r²SCAN gives CoNiPt [I4mm] a magnetisation of 0.97 T and a spin polarisation at Fermi level of -57 %. r²SCAN gives monoclinic Eu2Ta2O7Cl2 [C2/m] a magnetisation of 0.74 T. r²SCAN gives tetragonal Rb3Pa2O5F2 [I4/mmm] a magnetisation of 0.051 T and a spin polarisation at Fermi level of 100 %. r2SCAN+U+rVV10 predicts that TlSrTiCl6 [Cc] has a magnetisation of 0.050 T.